Computed values

KLiZnO₂ in C2/m by phonons at Γ and the response to a field (r²SCAN) -> total (electronic + ionic) dielectric constant passed to AMSET 9.5, effective PO phonon energy ħω_PO 49 meV
K₂CuNbS₄ in Fddd by phonons at Γ and the response to a field (r²SCAN+rVV10) -> total (electronic + ionic) dielectric constant passed to AMSET 7.5, effective PO phonon energy ħω_PO 20 meV
Na₅CuI₄ in I4/mmm, temperature: 300, bands: hse06, carriers: holes, doping: 19 by phonons at Γ and the response to a field (r²SCAN+rVV10) -> total (electronic + ionic) dielectric constant passed to AMSET 9.4, effective PO phonon energy ħω_PO 15 meV
ordered AgIn₀.₅Ga₀.₅Te₂ in I4̄, temperature: 900, bands: hse06, carriers: holes, doping: 19 by phonons at Γ and the response to a field (r²SCAN+rVV10) -> total (electronic + ionic) dielectric constant passed to AMSET 12.1, effective PO phonon energy ħω_PO 21 meV
Sr₂PtAs₂ in Cmc2₁, temperature: 600, bands: hse06, carriers: holes, doping: 19 by phonons at Γ and the response to a field (r²SCAN+rVV10) -> total (electronic + ionic) dielectric constant passed to AMSET 19.4, effective PO phonon energy ħω_PO 17 meV
ordered Hg₀.₅Zn₀.₅Se₀.₅S₀.₅ in R3m by phonons at Γ and the response to a field (r²SCAN+rVV10) -> total (electronic + ionic) dielectric constant passed to AMSET 14.2, effective PO phonon energy ħω_PO 22 meV
Bi₂SeS₂ in Pnma, temperature: 600, bands: hse06, carriers: electrons, doping: 19 by phonons at Γ and the response to a field (r²SCAN+rVV10) -> total (electronic + ionic) dielectric constant passed to AMSET 62.0, effective PO phonon energy ħω_PO 23 meV
aluminum antimonide in F4̄3m by phonons at Γ and the response to a field (r²SCAN+rVV10) -> total (electronic + ionic) dielectric constant passed to AMSET 11.4, effective PO phonon energy ħω_PO 42 meV
Lu₂TeS₂ in Immm by phonons at Γ and the response to a field (r²SCAN+rVV10) -> total (electronic + ionic) dielectric constant passed to AMSET 13.8, effective PO phonon energy ħω_PO 28 meV
CaAl₂Sb₂O₇ in R32 by phonons at Γ and the response to a field (r²SCAN) -> total (electronic + ionic) dielectric constant passed to AMSET 8.2, effective PO phonon energy ħω_PO 51 meV
Ruddlesden-Popper Ca₃Ti₂O₇ by phonons at Γ and the response to a field (r²SCAN) -> total (electronic + ionic) dielectric constant passed to AMSET 72.0, effective PO phonon energy ħω_PO 84 meV
BaNiC₂ in P4₁, temperature: 600, bands: hse06, carriers: electrons, doping: 19 by phonons at Γ and the response to a field (r²SCAN+rVV10) -> total (electronic + ionic) dielectric constant passed to AMSET 15.7, effective PO phonon energy ħω_PO 25 meV
Cu₂HgSiTe₃S in Cm by phonons at Γ and the response to a field (r²SCAN+rVV10) -> total (electronic + ionic) dielectric constant passed to AMSET 16.4, effective PO phonon energy ħω_PO 12 meV
ordered CuGaSe₁.₅S₀.₅ in C2 by phonons at Γ and the response to a field (r²SCAN+rVV10) -> total (electronic + ionic) dielectric constant passed to AMSET 11.1, effective PO phonon energy ħω_PO 32 meV